DFT results

At the r2SCAN+U level, MgNiSiO4 (space group Pnma) (at 600 K) shows a κ-weighted median phonon group velocity for transport along the least conductive direction of 3.1 km s⁻¹ and a median τ_ph (heat carriers, lowest-κ direction) of 5.8 ps.